DFT results

B$_{2}$Ir$_{2}$LaN in I4/mmm / r2SCAN / principal component of the electric field gradient at the nitrogen site 1.40 ×10²¹ V/m² / N quadrupolar asymmetry parameter η$_{Q}$ 0.00 / size of the N NMR quadrupolar coupling C$_{Q}$ 0.694 MHz / highest pure quadrupole resonance frequency of nitrogen 0.521 MHz
C$_{5}$H$_{10}$Cl$_{2}$O$_{2}$ in Cc / r2SCAN+rVV10 / energy above hull (E$_{hull}$) 173 meV atom⁻¹ / cohesive energy (E$_{coh}$) 4.10 eV atom⁻¹ / volumetric mass density 1.59 g/cc
Ba$_{3}$O$_{6}$Ru in P2$_{1}$/c / time-dependent r2SCAN / energy loss at the strongest EEL peak by time-dependent density functional theory 28.3 eV
NbNi$_{2}$Pt$_{6}$ in C2/m / r2SCAN / stiffness coefficient c$_{11}$ 351 GPa / stiffness coefficient c$_{12}$ 202 GPa / stiffness coefficient c$_{13}$ 187 GPa / stiffness coefficient c$_{22}$ 318 GPa / stiffness coefficient c$_{23}$ 209 GPa / stiffness coefficient c$_{33}$ 334 GPa